- β-NiZn (Pm-3m): r2SCAN net magnetization 0.097 T, spin polarization of the density of states at the Fermi level 11 %
- mercury uranium fluoride Hg2UF6 (P-31m, No. 162): r2SCAN+rVV10 net magnetization 0.076 T, spin polarization of the density of states at the Fermi level 77 %
- ZrMo2Mn9 intermetallic (Cm, No. 8): r2SCAN net magnetization 0.29 T, spin polarization of the density of states at the Fermi level 6 %
- cesium zinc neptunium selenide CsZnNpSe3 (Cmcm, No. 63): r2SCAN+rVV10 net magnetization 0.25 T
- Ce3AlTiS7 (P63): r2SCAN net magnetization 0.21 T
- Zr6Rh7Al16 intermetallic (Fm-3m, No. 225): r2SCAN net magnetization 0.061 T, spin polarization of the density of states at the Fermi level -9 %
- gold titanium sulfide AuTi2S4 (Fd-3m, No. 227): r2SCAN net magnetization 0.077 T, spin polarization of the density of states at the Fermi level 69 %
- CoPt3 intermetallic (P63/mmc, No. 194): r2SCAN net magnetization 0.65 T, spin polarization of the density of states at the Fermi level -27 % [experiment: CoPt3 (Pm-3m): saturation magnetisation 0.377 T]
- thallium bismuth manganese selenide Tl3Bi2MnSe6 (C2/m, No. 12): r2SCAN+rVV10 net magnetization 0.15 T, spin polarization of the density of states at the Fermi level 84 %
- SrAg3Ni4O12 (Im-3): r2SCAN+U net magnetization 0.17 T, spin polarization of the density of states at the Fermi level 100 %
- Eu5Ta4O15 (P-3m1): r2SCAN net magnetization 0.26 T, spin polarization of the density of states at the Fermi level 73 %
- Y3ZnIn3 intermetallic (C2/m, No. 12): r2SCAN net magnetization 0.043 T, spin polarization of the density of states at the Fermi level 29 %
- Cr2P5O15 (P2/c, No. 13): r2SCAN+U net magnetization 0.30 T
- barium palladium arsenide Ba8PdAs2 (C2/m, No. 12): r2SCAN net magnetization 0.030 T, spin polarization of the density of states at the Fermi level 16 %
- potassium tantalum bromide K2TaBr6 (P21/c, No. 14): r2SCAN+rVV10 net magnetization 0.042 T
- Ti2Mn3Co intermetallic (R-3m, No. 166): r2SCAN net magnetization 1.00 T, spin polarization of the density of states at the Fermi level -30 %
- sodium lithium protactinium selenide Na4LiPa3Se8 (R-3m, No. 166): r2SCAN+rVV10 net magnetization 0.11 T, spin polarization of the density of states at the Fermi level 100 %
- rubidium uranium zirconium selenide Rb2U2ZrSe6 (C2/m, No. 12): r2SCAN+rVV10 net magnetization 0.20 T, spin polarization of the density of states at the Fermi level 100 %
- MnRhGe (Pnma): r2SCAN net magnetization 1.02 T, spin polarization of the density of states at the Fermi level -3 %
- BaMg2PtAl (P4/mmm): r2SCAN net magnetization 0.083 T, spin polarization of the density of states at the Fermi level -4 %
- Pu4Fe3Al16 (P4/mmm): r2SCAN net magnetization 0.037 T, spin polarization of the density of states at the Fermi level -7 %
- RhPtCu intermetallic (P3m1, No. 156): r2SCAN net magnetization 0.14 T, spin polarization of the density of states at the Fermi level 4 %
- rubidium plutonium vanadium sulfide Rb3Pu3VS8 (R-3m, No. 166): r2SCAN+rVV10 net magnetization 0.44 T, spin polarization of the density of states at the Fermi level 100 %
- sodium scandium protactinium telluride Na3Sc2PaTe6 (C2/m, No. 12): r2SCAN+rVV10 net magnetization 0.063 T, spin polarization of the density of states at the Fermi level 77 %